Simulation summary

Sc2SiTe [R-3m] by DFT (r2SCAN) → volume of the unit cell (hexagonal axes, 12 atoms) 277.9 Å³, volume per atom 23.16 Å³
MgCd4SSe4 [R3m] by DFT-PBEsol → volume of the unit cell (hexagonal axes) 810.4 Å³, number of atoms in the cell 30
HfCoGe2 [Pbam] by DFT (r2SCAN) → volume of the unit cell (48 atoms) 725.3 Å³
α-SnS [Pnma] by DFT (r2SCAN) → volume of the unit cell 204.2 Å³, number of formula units Z 4